## C14H13AgClN5O4 (P21/m)
HSE06 results
calculated bandgap: 2.83 eV

## C8H18N2O4 (P-1)
r2SCAN+rVV10 results
formation energy from the elements: -0.44 eV/atom